monoclinic C₁₈H₁₄Cl₂N₂Pd (space group C2/c, monoclinic); r2SCAN+rVV10 shifted to the HSE06 gap; onset of direct absorption at 1 per μm: 3.74 eV; calculated onset above band gap: 0.15 eV; onset of direct absorption at 10 per μm: 3.98 eV; direct absorption at 589 nm: 0.00 per μm; efficiency of an ideal solar cell 0.5 μm thick by direct absorption: 0.5 %
monoclinic ScGa₃N₄ (scandium gallium nitride) (space group Cm, monoclinic); DFT-r2SCAN; electron mass (along b): 0.21 m_e; electron mass (normal to the ab plane): 0.22 m_e; electron mass (along a): 0.26 m_e
monoclinic HfO₂ (space group P2₁/c, monoclinic), electrons as charge carriers; PBEsol on HSE06 bands; drift mobility at 300 K: 23 cm²/(V s); weighted mobility at 300 K: 49 cm²/(V s); diffusion coefficient at 300 K: 0.59 cm²/s; momentum relaxation time at 300 K: 19 fs; acoustic branches share of resistance to nearest 5 percent: 10; conductivity mass at 300 K: 1.5 m_e
tetragonal ScRh₂IrB (scandium rhodium iridium boride) (space group P4/mmm, tetragonal); DFT-r2SCAN; colour CIELAB (L*): 79; colour CIELAB (a*): 0.00; colour CIELAB (b*): -2; colour CIELAB (C*): 2